Simulation summary

Formula, Symmetry, Case, Method, Bulk modulus K [GPa]
AlCu, P-6m2, -, PBEsol, 122
lithium niobite, P63/mmc, -, r2SCAN, 159
PtS, P42/mmc, +1% uniaxial strain along [001], PBEsol, 148
zirconium trialuminide, Pm-3m, on the lattice of ZrIr3, PBE, 152